Compound, Symmetry, Case, Functional, Result
Mn₂Zr, "I4/mmm, No. 139", at the lattice parameters of VMn₂, PET-OMat-S (machine-learned potential), min. optical phonon freq. at Γ (imag. as negative) 240.5 cm⁻¹
monoclinic benzene (C6H6), P21/c, at 2 GPa, HSE06+D3, longest C–neighbour distance in the first coordination sphere 1.082 Å
GaLa₁₂Ni₆, "Im-3, No. 204", -, "PBEsol+DMFT at 600 K with a fixed double counting, paramagnetic", gap in the paramagnetic DMFT spectral function 0.0 eV; effective mass enhancement from dynamical mean-field theory 1.00; Sommerfeld coefficient γ per formula unit from DMFT 61.0 mJ/(mol K²); largest instantaneous local magnetic moment along one axis from DMFT 1.00 μ_B; largest long-lived local moment of the paramagnet along a single axis from dynamical mean-field theory 0.00 μ_B
GeMn₃Rh₄, "I4/mmm, No. 139", -, r²SCAN + spin-orbit coupling, magnetic hardness parameter κ 0.42; upper limit of the energy product 366 kJ/m³; total spin magnetisation (μ₀M_spin) 1.41 T